Calculated properties

Compound & Symmetry & Functional & Remark & net magnetic moment μ [μB per atom] \\
\hline
Mn2(SO4)3 & P212121 & r2SCAN+U & the magnetic order is undecided & 0.00 \\
cubic Nb$_3$Ni$_{20}$Be$_6$ & Fm-3m & r2SCAN & - & 0.00 \\
Mg5CoO6 & C2/m & r2SCAN+U & - & 0.00 \\
hexagonal Ni$_4$BeB & P6$_2$22 & r2SCAN & - & 0.00 \\
KAgCl3 & C2/m & r2SCAN+rVV10 & - & 0.00 \\
YGaCl & P-3m1 & r2SCAN+rVV10 & - & 0.00 \\
monoclinic ZnGaSiAs$_3$ & Cm & r2SCAN+rVV10 & - & 0.00 \\
GaAsO4 & I-4 & r2SCAN & - & 0.00 \\
tetragonal Ba$_2$Mg & I4/mmm & r2SCAN & - & 0.00 \\
rhombohedral CaLaTi$_2$O$_6$ & R32 & r2SCAN & - & 0.06 \\
hexagonal ordered Zr$_{0.5}$Ti$_{0.5}$As & P6$_3$mc & r2SCAN & - & 0.00 \\
tetragonal Cu$_2$Sb & P4/nmm & PBE & - & 0.00 \\
CsLiHfSe2S & Cmcm & r2SCAN & - & 0.00 \\
monoclinic ordered HgAu$_2$Se$_{0.5}$S$_{1.5}$ & P2$_1$ & r2SCAN+rVV10 & - & 0.00 \\
tetragonal Zr$_2$Cu & I4/mmm & r2SCAN & - & 0.00 \\
rhombohedral NaBiTeS & R3m & vdW-DF3-opt2 & - & 0.00 \\
rhombohedral KTlLu$_2$O$_4$ & R-3m & PBE & - & 0.00 \\
rhombohedral Pb$_2$AcF$_7$ & R3m & r2SCAN+rVV10 & - & 0.00 \\
tetragonal CaPd$_2$As$_2$ & I4/mmm & r2SCAN+rVV10 & - & 0.00 \\
tetragonal ordered Mg$_{0.5}$Cd$_{0.5}$S & I-42d & HSE06+D3 & - & 0.00 \\
2H-YCuO2 & P63/mmc & HSE06 & - & 0.00 \\
hexagonal CsTiBr$_3$ & P6$_3$/mmc & r2SCAN & - & 0.00 \\
orthorhombic YVO$_3$ & Pnma & r2SCAN & - & 0.00 \\
tetragonal CaCo$_2$B$_2$ & I4/mmm & r2SCAN & - & 0.00 \\
tetragonal PaBO$_4$ & I4$_1$/amd & r2SCAN & - & 0.00 \\
MnGeO4 & I41md & PBEsol & - & 0.00 \\
ZrW2B4 & Immm & PBEsol & - & 0.00 \\
trigonal GaTeI & P3m1 & r2SCAN+rVV10 & - & 0.00 \\
RhP3 & R-3c & r2SCAN & - & 0.00 \\
NaTl & Fd-3m & r2SCAN & - & 0.00 \\
hexagonal LaAgAu & P-62m & r2SCAN & - & 0.00 \\
cubic Na$_2$RuVO$_6$ & Fm-3m & r2SCAN & - & 0.00 \\